crystal	space group	theory	result
Cr2Se2Br	Pnma, orthorhombic	DFT (r2SCAN)	volume of the unit cell (20 atoms) 445.2 Å³; volume per atom 22.26 Å³
B4N3F3	P-62m, hexagonal	r²SCAN+rVV10	volume of the conventional unit cell (Z = 1) 96.00 Å³
Mo2TeS3	Cm, monoclinic	PBE+D3(BJ)	volume of the conventional unit cell 455.3 Å³; number of formula units Z 4; volume per atom 18.97 Å³
Dion–Jacobson layered perovskite Ta3Ca2RbO10	-	DFT (r2SCAN)	cell volume V (16 atoms) 230.1 Å³
ordered NbBr2.5Cl1.5	Cm, monoclinic	PET-MAD-S 1.6+D3(BJ) (machine-learned potential)	volume of the unit cell 549.2 Å³; number of atoms in the cell 20; volume per atom 27.46 Å³
Ti2BaSrN4	P4mm, tetragonal	DFT (PBEsol)	cell volume V 119.7 Å³; number of atoms in the cell 8
AlIn4CuTe8	P-42m, tetragonal	HISS+SOC	unit cell volume (14 atoms) 473.7 Å³
Bi4AsO4I	C2/m	DFT (PBEsol)	unit cell volume 390.3 Å³; number of atoms in the cell 20
AlRu2Y3	P4/mmm, tetragonal	DFT (r2SCAN)	unit cell volume (6 atoms) 125.9 Å³
Ga3B2NP4	R3m, rhombohedral	DFT (PBEsol)	conventional cell volume (hexagonal axes) 445.5 Å³; number of formula units Z 3; volume per atom 14.85 Å³
2H-WS2	P63/mmc, hexagonal	optB88-vdW	unit cell volume (6 atoms) 110.8 Å³; volume per atom 18.47 Å³
ordered In0.25Ga0.75S	Cm, monoclinic	PET-OMat-S+D3(BJ) (machine-learned potential)	unit cell volume (32 atoms) 719.7 Å³; volume per atom 22.49 Å³
Ca15Ti15Tc2O48	P1	DFT (r2SCAN)	volume of the conventional unit cell (Z = 1) 894.4 Å³
Al2AsP	P-4m2, tetragonal	hybrid DFT (HSE06)	conventional cell volume 86.72 Å³; number of formula units Z 1; volume per atom 21.68 Å³
CoTiO5H3	Cm, monoclinic	r²SCAN+rVV10	volume of the unit cell 343.2 Å³; number of formula units Z 4
FeIr3	Pm-3m	DFT (r2SCAN)	cell volume 55.12 Å³; number of atoms in the cell 4
Pd5AgTe2	I4/mmm	r²SCAN+rVV10	unit cell volume (Z = 2) 310.1 Å³
MoP	P-6m2	DFT (r2SCAN)	unit cell volume 28.84 Å³; number of atoms in the cell 2; volume per atom 14.42 Å³
HfTi2N3	P-3m1	DFT (PBEsol)	unit-cell volume (Z = 1) 60.14 Å³
Co2Ga2Ge	P-3m1	r²SCAN+rVV10	volume of the conventional unit cell (Z = 1) 65.80 Å³; volume per atom 13.16 Å³
InScN2	R-3m, rhombohedral	DFT (LDA)	unit cell volume (hexagonal axes) 139.5 Å³; number of formula units Z 3
Ru2Si5	P4/mmm, tetragonal	DFT (PBE)	cell volume (Z = 2) 212.0 Å³
CdPbSSe	Pmm2, orthorhombic	PET-OMat-S (machine-learned potential)	volume of the unit cell 110.9 Å³; number of atoms in the cell 4; volume per atom 27.73 Å³
Nb3BiAg3Na9O16	R3m, rhombohedral	DFT (r2SCAN)	cell volume (hexagonal axes) 1226 Å³; number of atoms in the cell 96; volume per atom 12.77 Å³